Task: estimate the PBEsol+DMFT result for Ti2MoSn (Cmcm, orthorhombic).
Answer: Sommerfeld coefficient 4.196 mJ/(mol K²)

Task: estimate the DFT (r2SCAN) result for V2Se (C2/m, monoclinic).
Answer: energy above the convex hull 115 meV atom⁻¹, cohesive energy (E_coh) 4.55 eV atom⁻¹, DOS at E_F 0.50 per eV per atom, Sommerfeld constant without mass enhancement 3.57 mJ/(mol K²) and mass per unit volume 6.29 g/cm3

Q: What does DFT (r2SCAN) give for Nb2GaSb3 (P-4m2)?
A: The energy above the convex hull is 15 meV atom⁻¹, the cohesive energy (E_coh) is 4.21 eV atom⁻¹, the DOS at E_F is 0.25 per eV per atom, the Sommerfeld constant without mass enhancement is 3.60 mJ/(mol K²), the mass per unit volume is 8.40 g/cm3 and the formation energy E_f calculated with spin–orbit coupling (SOC) is -0.318 eV atom⁻¹.

Task: estimate the DFT (r2SCAN) result for HfMnAu4 (P4/mmm, tetragonal).
Answer: energy above the convex hull 24 meV atom⁻¹, cohesive energy (E_coh) 4.32 eV atom⁻¹, DOS at E_F 0.34 per eV per atom, Sommerfeld constant without mass enhancement 4.80 mJ/(mol K²), mass per unit volume 15.97 g/cm3 and formation energy E_f calculated with spin–orbit coupling (SOC) -0.466 eV atom⁻¹

Q: What does DFT (r2SCAN) give for ScZrGe (I4/mmm, tetragonal)?
A: The energy above the convex hull is 85 meV atom⁻¹, the cohesive energy (E_coh) is 5.26 eV atom⁻¹, the DOS at E_F is 0.90 per eV per atom, the Sommerfeld constant without mass enhancement is 6.33 mJ/(mol K²) and the mass per unit volume is 5.79 g/cm3.

Q: What does r²SCAN+rVV10 give for C10H6Cl6N2Zn (P-4b2, tetragonal)?
A: The lattice vibrational entropy at 50 K is 52 J/(mol K), the lattice vibrational entropy at 100 K is 138 J/(mol K), the lattice vibrational entropy at 200 K is 280 J/(mol K), the lattice vibrational entropy at 298 K is 392 J/(mol K), the lattice vibrational entropy at 600 K is 660 J/(mol K) and the lattice vibrational entropy at 1000 K is 910 J/(mol K).

Q: What does DFT (r2SCAN) give for Ca3Au2Sn2 (C2/m, monoclinic)?
A: The energy above the convex hull is 40 meV atom⁻¹, the cohesive energy (E_coh) is 3.57 eV atom⁻¹, the DOS at E_F is 0.30 per eV per atom, the Sommerfeld constant without mass enhancement is 4.97 mJ/(mol K²), the mass per unit volume is 6.60 g/cm3 and the formation energy E_f calculated with spin–orbit coupling (SOC) is -0.771 eV atom⁻¹.

Task: estimate the DFT (r2SCAN) result for RuIr3Ga4 (Im-3m, cubic).
Answer: orientation-averaged linear thermal expansion coefficient α_L(300 K) 9.656 10⁻⁶/K, mean Gruneisen parameter ⟨γ⟩ (300 K) 2.483, constant-pressure heat capacity (Cp) at 300 K 194.00 J/(mol K) and third-law entropy at 298.15 K 269.76 J/(mol K)